With r²SCAN with HSE06 band edges, we obtain for a PdCoO2 contact on SiGe (110) (remark: this method failed its lab check) an electron injection barrier of 0.37 eV and a hole injection barrier of 0.66 eV.

With r²SCAN+rVV10 with HSE06 band edges, we obtain for cubic Cu (111)/trigonal B2O3 (01-11) (remark: this method failed a lab check: a barrier's change between two metals on one substrate) an electron injection barrier of 2.81 eV and a hole injection barrier of 5.71 eV.